First-principles data

When ordered ZnSe0.25Te0.75 (Cmmm, no. 65) is calculated with PET-MAD-S 1.6 (machine-learned potential), the volume of the conventional unit cell (16 atoms) is 357.0 Å³.

We ran LAK on ordered Ta0.75Nb0.25 (Fm-3m, no. 225) and found that its volume of the conventional unit cell (16 atoms) is 303.9 Å³ and its volume per atom is 18.99 Å³.

We ran vdW-DF-cx on Y2Mo4O15 (P21/c) and found that its volume of the conventional unit cell is 663.2 Å³ and its number of atoms in the cell is 42.

We ran MACE-MPA-0 (machine-learned potential) on the lutetium niobium vanadium oxide Lu2NbVO8 (I-4m2, no. 119) and found that its volume of the conventional unit cell is 330.7 Å³, its number of formula units Z is 2 and its volume per atom is 13.78 Å³.

We ran r2SCAN+rVV10 on K2CaMgBi2 (P-4m2) and found that its volume of the conventional unit cell (Z = 1) is 217.5 Å³.

When Ag7BeHgIn23As16Se16 (P1, no. 1) is calculated with HSEsol, the volume of the conventional unit cell (Z = 1) is 1739 Å³.

We ran HSE06 on Na2CuPS4 (I-4) and found that its volume of the conventional unit cell is 342.5 Å³, its number of formula units Z is 2 and its volume per atom is 21.41 Å³.

We ran r2SCAN on YPdZnGa2 (I-4m2) and found that its volume of the conventional unit cell is 181.0 Å³ and its number of formula units Z is 2.

We ran r2SCAN on the sodium erbium bismuth sulfide Na2ErBiS4 (P2/m, no. 10) and found that its volume of the conventional unit cell (Z = 1) is 184.3 Å³.

When zinc blende HfC (F-43m, no. 216) is calculated with LDA, the volume of the conventional unit cell is 122.1 Å³ and the number of formula units Z is 4.

When the beryllium platinum sulfide BePt3S4 (P4_2/mmc, no. 131) is calculated with r2SCAN, the volume of the conventional unit cell is 282.9 Å³ and the number of formula units Z is 2.

When beta-Ti is calculated with optB86b-vdW, the volume of the conventional unit cell is 33.42 Å³, the number of atoms in the cell is 2 and the volume per atom is 16.71 Å³.

When BaIr4P12 (Im-3) is calculated with PBE, the volume of the conventional unit cell (Z = 2) is 546.0 Å³.

We ran PBEsol on vacancy-ordered double perovskite Cs2TeCl6 (Fm-3m) and found that its volume of the conventional unit cell (36 atoms) is 1134 Å³.

When Ag3BiSe4 (P-43m) is calculated with r2SCAN, the volume of the conventional unit cell is 226.3 Å³ and the number of formula units Z is 1.

We ran MACE-MPA-0 (machine-learned potential) on the scandium lead niobium oxide ScPb2NbO6 (Pmm2, no. 25) and found that its volume of the conventional unit cell is 144.9 Å³ and its number of atoms in the cell is 10.